trigonal Lu$_3$SiSe$_2$ (space group P$\bar{3}$m1, #164) (spin-orbit: if heavy) was studied in the Boltzmann equation for a metal (on r2SCAN's electron-phonon coupling, with PBEsol's spin-orbit correction), where its intrinsic (phonon-limited) resistivity ρ$_e$-ph at T = 300 K (r²SCAN plus SOC correction, if any) equals 24.68 μΩ-cm, its phonon-limited resistivity at 300 K along the most conductive direction (r2SCAN, with any spin-orbit correction) equals 23.70 μΩ-cm, its ratio of worst-direction to best-direction resistivity in r2SCAN, after any SOC correction equals 1.06, its electronic mean free path ℓ at T = 300 K from r²SCAN, with any spin–orbit coupling correction included equals 8.5 nm, its electron momentum relaxation time at 300 K (Drude model) equals 10.4 fs and its r2SCAN resistivity of a square wire of width 8 nm at 300 K, including any spin-orbit correction equals 52.1 μΩ-cm.

Within the Boltzmann equation for a metal (on r2SCAN's electron-phonon coupling, with PBEsol's spin-orbit correction), B2 IrAl (space group Pm$\bar{3}$m, #221) (spin-orbit: if heavy) is found to have an intrinsic (phonon-limited) resistivity ρ$_e$-ph at T = 300 K (r²SCAN plus SOC correction, if any) of 4.50 μΩ-cm, a phonon-limited resistivity at 300 K along the most conductive direction (r2SCAN, with any spin-orbit correction) of 4.50 μΩ-cm, a ratio of worst-direction to best-direction resistivity in r2SCAN, after any SOC correction of 1.00, an electronic mean free path ℓ at T = 300 K from r²SCAN, with any spin–orbit coupling correction included of 95.0 nm, a τ$_{Drude}$ (300 K, r2SCAN, SOC-corrected where applicable) of 68.9 fs and a r2SCAN resistivity of a square wire of width 8 nm at 300 K, including any spin-orbit correction of 42.1 μΩ-cm.

Within phonons alone in r2SCAN, at 300 K, tetragonal SrNiAl$_3$ (space group I4mm, #107) (spin-orbit: if heavy) is found to have an intrinsic (phonon-limited) resistivity ρ$_e$-ph at T = 300 K (r²SCAN plus SOC correction, if any) of 15.60 μΩ-cm and an electronic mean free path ℓ at T = 300 K from r²SCAN, with any spin–orbit coupling correction included of 8.2 nm.

Within phonons alone in r2SCAN, at 300 K, hexagonal Li$_2$Pd$_3$ (space group P6$_3$/mmc, #194) (spin-orbit: if heavy) is found to have an intrinsic (phonon-limited) resistivity ρ$_e$-ph at T = 300 K (r²SCAN plus SOC correction, if any) of 5.19 μΩ-cm and an electronic mean free path ℓ at T = 300 K from r²SCAN, with any spin–orbit coupling correction included of 21.0 nm.